DFT results

Fr2RbBiBr6 (P21/c, No. 14)
functional: r2SCAN+rVV10
main component Vzz of the EFG tensor at Bi: -2.54 ×10²¹ V/m²
EFG asymmetry (Bi): 0.60
absolute value of eQV_zz/h at the bismuth nucleus: 25.9 MHz
frequency of the uppermost Bi NQR line: 4.19 MHz

CsLaZn2Cl8 (R-3, No. 148)
functional: r2SCAN+rVV10
main component Vzz of the EFG tensor at Cs: 2.32 ×10²¹ V/m²
EFG asymmetry (Cs): 0.00
absolute value of eQV_zz/h at the cesium nucleus: 0.192 MHz
frequency of the uppermost Cs NQR line: 0.041 MHz
main component Vzz of the EFG tensor at La: -1.17 ×10²¹ V/m²
EFG asymmetry (La): 0.00

K4BaSi3O9 (Ama2, No. 40)
functional: r2SCAN meta-GGA
main component Vzz of the EFG tensor at Ba: -7.37 ×10²¹ V/m²
EFG asymmetry (Ba): 0.19
absolute value of eQV_zz/h at the barium nucleus: 42.1 MHz
frequency of the uppermost Ba NQR line: 21.2 MHz

AcMnAsO6 (P312, No. 149)
functional: r2SCAN+U
main component Vzz of the EFG tensor at As: 0.50 ×10²¹ V/m²
EFG asymmetry (As): 0.08
absolute value of eQV_zz/h at the arsenic nucleus: 3.76 MHz
frequency of the uppermost As NQR line: 1.88 MHz
main component Vzz of the EFG tensor at O: -8.22 ×10²¹ V/m²
EFG asymmetry (O): 0.98

FePd2Te2 (Ibam, No. 72)
functional: r2SCAN meta-GGA
main component Vzz of the EFG tensor at Te: -15.6 ×10²¹ V/m²
EFG asymmetry (Te): 0.09

Ba3PbO4 (C2/m)
functional: r2SCAN meta-GGA
main component Vzz of the EFG tensor at Pb: -38.0 ×10²¹ V/m²
EFG asymmetry (Pb): 0.98

CrSnSe4 (C2/m, No. 12)
functional: r2SCAN+rVV10
main component Vzz of the EFG tensor at Cr: -1.37 ×10²¹ V/m²
EFG asymmetry (Cr): 0.30
absolute value of eQV_zz/h at the chromium nucleus: 4.96 MHz
frequency of the uppermost Cr NQR line: 2.52 MHz
main component Vzz of the EFG tensor at Sn: -1.66 ×10²¹ V/m²
EFG asymmetry (Sn): 0.92

Sc2CO (Pmmn, No. 59)
functional: r2SCAN meta-GGA
main component Vzz of the EFG tensor at C: 0.39 ×10²¹ V/m²
EFG asymmetry (C): 0.41
main component Vzz of the EFG tensor at O: -0.57 ×10²¹ V/m²
EFG asymmetry (O): 0.59
absolute value of eQV_zz/h at the oxygen nucleus: 0.354 MHz
frequency of the uppermost O NQR line: 0.100 MHz

Tl2AgLuCl6 (P-1)
functional: r2SCAN+rVV10
main component Vzz of the EFG tensor at Tl: -5.60 ×10²¹ V/m²
EFG asymmetry (Tl): 0.22
main component Vzz of the EFG tensor at Ag: 2.78 ×10²¹ V/m²
EFG asymmetry (Ag): 0.34
main component Vzz of the EFG tensor at Lu: 2.22 ×10²¹ V/m²
EFG asymmetry (Lu): 0.15

C18H16N14O2Zn (P-1, No. 2)
functional: r2SCAN+rVV10
main component Vzz of the EFG tensor at Zn: -4.09 ×10²¹ V/m²
EFG asymmetry (Zn): 0.66
absolute value of eQV_zz/h at the zinc nucleus: 12.1 MHz
frequency of the uppermost Zn NQR line: 3.38 MHz
main component Vzz of the EFG tensor at O: -13.4 ×10²¹ V/m²
EFG asymmetry (O): 0.68

Bi2CuPtO6 (P21/c, No. 14)
functional: r2SCAN+U
main component Vzz of the EFG tensor at Bi: -24.2 ×10²¹ V/m²
EFG asymmetry (Bi): 0.61
absolute value of eQV_zz/h at the bismuth nucleus: 247 MHz
frequency of the uppermost Bi NQR line: 39.9 MHz
main component Vzz of the EFG tensor at Cu: -13.4 ×10²¹ V/m²
EFG asymmetry (Cu): 0.14

Sr2Au4Sn3Bi (P-4m2, No. 115)
functional: r2SCAN meta-GGA
main component Vzz of the EFG tensor at Sr: 1.44 ×10²¹ V/m²
EFG asymmetry (Sr): 0.43
absolute value of eQV_zz/h at the strontium nucleus: 10.6 MHz
frequency of the uppermost Sr NQR line: 1.75 MHz
main component Vzz of the EFG tensor at Bi: -30.5 ×10²¹ V/m²
EFG asymmetry (Bi): 0.00

KBa2ReO6 (P21/c, No. 14)
functional: r2SCAN meta-GGA
main component Vzz of the EFG tensor at K: 0.87 ×10²¹ V/m²
EFG asymmetry (K): 0.67
absolute value of eQV_zz/h at the potassium nucleus: 1.27 MHz
frequency of the uppermost K NQR line: 0.683 MHz
main component Vzz of the EFG tensor at Ba: -7.04 ×10²¹ V/m²
EFG asymmetry (Ba): 0.08

Ba4Pt3Ga (Pmm2, No. 25)
functional: r2SCAN meta-GGA
main component Vzz of the EFG tensor at Ga: 8.91 ×10²¹ V/m²
EFG asymmetry (Ga): 0.20
absolute value of eQV_zz/h at the gallium nucleus: 36.8 MHz
frequency of the uppermost Ga NQR line: 18.5 MHz

LaPdPt4 (P-6m2, No. 187)
functional: r2SCAN meta-GGA
main component Vzz of the EFG tensor at La: 12.0 ×10²¹ V/m²
EFG asymmetry (La): 0.00
absolute value of eQV_zz/h at the lanthanum nucleus: 59.6 MHz
frequency of the uppermost La NQR line: 12.8 MHz
main component Vzz of the EFG tensor at Pd: -7.55 ×10²¹ V/m²
EFG asymmetry (Pd): 0.00

BaScIO6 (P312, No. 149)
functional: r2SCAN meta-GGA
main component Vzz of the EFG tensor at O: 13.7 ×10²¹ V/m²
EFG asymmetry (O): 0.07
absolute value of eQV_zz/h at the oxygen nucleus: 8.47 MHz
frequency of the uppermost O NQR line: 2.54 MHz